BaZnBr₄ (space group No. 114) was studied in r2SCAN+rVV10, where its net magnetic moment equals 0.00 μB per formula unit. Y₅Ga₂Sn (space group No. 140) was studied in r²SCAN, where its net magnetic moment equals 0.76 μB/formula unit. Lu2CoCrO6 (space group P21/c) was studied in r2SCAN+U, where its net magnetic moment equals 3.0 μB per formula unit. BaHg2Bi (space group Fm-3m) was studied in r²SCAN, where its magnetic moment equals 0.00 μB per formula unit. Cu₃Nb₂N₃S (space group No. 29) was studied in r2SCAN+rVV10, where its net moment per formula unit equals 0.00 μB. Within r2SCAN+rVV10, Mg2Zn3Sn2 (space group R3m) is found to have a net magnetic moment of 0.00 μB/formula unit. ZrGa₂Al (space group No. 123) was studied in r²SCAN, where its magnetic moment equals 0.00 μB per formula unit. Within DFT-LDA, CoPt₂Cu₃ (space group No. 63) (remark: another spin order may be lower) is found to have a total spin moment of 1.19 μB per formula unit. InAl₄N₅ (space group No. 9) was studied in HSE, where its net moment equals 0.00 μB per formula unit. Within r2SCAN+rVV10, NaAsSe₂ (space group No. 9) is found to have a total magnetic moment of 0.00 μB per formula unit. LuNi4B (space group P6/mmm) was studied in r²SCAN, where its total magnetic moment per formula unit equals 0.00 μB. Within r²SCAN, Li2NiPt3 (space group P-62m) is found to have a total magnetic moment of 1.11 μB/formula unit. Ba₂Fe₂OSe₂Br₂ (space group No. 139) was studied in PBEsol+SOC (remark: another spin order may be lower), where its total spin moment equals 7.83 μB/formula unit. spinel CdCr2Se4 (space group Fd-3m) was studied in BLYP, where its total magnetic moment equals 6.00 μB per formula unit. Within r²SCAN, ReMnB₂ (space group No. 26) is found to have a total spin moment per formula unit of 0.00 μB. CaCr₂Bi₂ (space group No. 11) was studied in r²SCAN, where its magnetic moment equals 0.00 μB per formula unit. Within r²SCAN, Li₅Cu₁₀Al₂Si₃ (space group No. 12) is found to have a net magnetic moment of 0.00 μB/formula unit. Cs₂NpI₆ (space group No. 225) was studied in GGA-PBEsol (remark: another spin order may be lower), where its net magnetic moment equals 3.00 μB per formula unit. Within GGA-PBE, Sr₂FeN₂ (space group No. 139) is found to have a total spin moment of 1.96 μB per formula unit. Within r²SCAN, SmAgUO₅ (space group No. 129) (remark: 4f moments left out) is found to have a total spin moment per formula unit of 0.00 μB. SnBi₃ (space group No. 229) was studied in r2SCAN+rVV10, where its total spin moment per formula unit equals 0.00 μB. Rb₂ZnBeFeTe₄ (space group No. 23) was studied in r2SCAN+rVV10, where its net magnetic moment per formula unit equals 0.00 μB. Within r²SCAN, LuMg₂Rh (space group No. 63) is found to have a total magnetic moment of 0.00 μB per formula unit. Ca₂Co₄Ge₃P (space group No. 99) was studied in r²SCAN (remark: the magnetic order is undecided), where its magnetic moment per formula unit equals 1.0 μB. Within WC, Ni₃AuC (space group No. 221) is found to have a total magnetic moment per formula unit of 0.00 μB. Au₄Al (space group No. 87) was studied in r²SCAN, where its magnetic moment per formula unit equals 0.00 μB. Mg2Mn(PO4)2 (space group P21/c) was studied in r2SCAN+U, where its total spin moment equals 0.00 μB/formula unit. TiCl3 (space group P-1) was studied in r2SCAN+U (remark: the magnetic order is undecided), where its net moment equals 0.00 μB/formula unit. rock-salt TaO was studied in r²SCAN, where its net moment equals 0.00 μB per formula unit. CoNi₃Mn₂ (space group No. 10) was studied in optB88-vdW (remark: not the ground state), where its magnetic moment equals 7.70 μB per formula unit. Within r²SCAN, BaNi₂B₂ (space group No. 63) is found to have a magnetic moment per formula unit of 0.00 μB. Li₄RuGa₂ (space group No. 166) was studied in r²SCAN, where its magnetic moment equals 0.00 μB/formula unit.